DFT results

Pb2MgSSe2 (Imm2, no. 44), +0.75% uniaxial strain along [100]
functional: DFT-r2SCAN
first-shell S bond distance (max.): 3.104 Å
avg. transverse strain ε_T: -0.210 %

MgNi2F6 (P-31m, no. 162), at 300 K
functional: r2SCAN+U
cubic anharmonic force as a percentage of the harmonic force at classical thermal displacements: 19
Γ_4ph as a percentage of Γ_total for heat-carrying phonons: 6
off-diagonal contribution to lattice thermal conductivity in percent: 3

MgNbRhIr (F-43m, no. 216)
functional: DFT-r2SCAN
plasma energy ħω_p: 3.98 eV
r.m.s. Fermi speed: 3.39 ×10⁵ m/s
interconnect figure of merit ρλ: 11.1 ×10⁻¹⁶ Ω m²

Ti2GeSi3 (Pmmn, no. 59), S at infinite dilution
functional: DFT-r2SCAN
remark: it replaces Ge
dissolution enthalpy under solute-saturated conditions: 2.21 eV
solute relaxation volume: -1.5 Å³ per solute atom

Tb2ZnMnO6 (P21/c)
functional: r2SCAN+U
spin splitting between the valence band edges: 0.04 eV
absolute difference between majority- and minority-spin CBM energies: 0.96 eV

Hf2Si3Bi2 (Pmmn, no. 59)
functional: r2SCAN+rVV10
theoretical density: 9.94 g/cm3
signed distance to the hull of all other phases (positive above): 154 meV atom⁻¹
E_coh: 5.05 eV atom⁻¹
density of states at the Fermi energy: 0.37 per eV per atom

glassy P8Sb30Te62
functional: r2SCAN+rVV10
remark: a learned potential made the glass
constant-volume specific heat (harmonic approximation, 500 K): 0.209 J/(g K)
constant-volume specific heat (harmonic approximation, 600 K): 0.210 J/(g K)

HoNi5Ge3 (Pnma, no. 62)
functional: DFT-r2SCAN
average atomic basin volume of holmium from Bader analysis: 15.0 Å^3
average atomic basin volume of nickel from Bader analysis: 12.4 Å^3
average atomic basin volume of germanium from Bader analysis: 15.0 Å^3

K4Cu2SbAs (Amm2, no. 38), at 300 K
functional: r2SCAN+rVV10
single-grain lattice thermal conductivity κ_l (a axis, 100 nm grain): 0.95 W m⁻¹ K⁻¹
κ_L ∥ b (within one 100 nm grain): 0.94 W m⁻¹ K⁻¹
κ_L along c in a single 100 nm grain: 0.84 W m⁻¹ K⁻¹

Rb2KIrH6 (Fm-3m, no. 225)
functional: r2SCAN shifted to the HSE06 gap
refractive index in the long-wavelength limit: 1.80
electronic part of the relative permittivity (ε_el): 3.24
index of refraction n for 589 nm light: 1.84
Abbe coefficient: 30
photon energy at which the direct absorption coefficient reaches 1 μm⁻¹: 5.41 eV
computed offset of the absorption onset above the band gap: 1.03 eV

LiSr2(CN2)Br3 (Fd-3m, no. 227), Sr on the Li site, in the growth that favours it most
functional: r2SCAN with HSE06 band edges
remark: further charges may be stable
formation energy E_f of the defect with charge +1 for a Fermi level at the top of the valence band: -3.27 eV
formation energy E_f of the defect with charge 0 for a Fermi level at the top of the valence band: 1.21 eV
formation energy E_f of the defect with charge -1 for a Fermi level at the top of the valence band: 7.42 eV

Hf4B2GeZn (P-6m2, no. 187)
functional: PET-MAD-S 1.6 (machine-learned potential)
remark: without LO-TO splitting
highest phonon wavenumber at q = 0 (without LO–TO splitting): 542 1/cm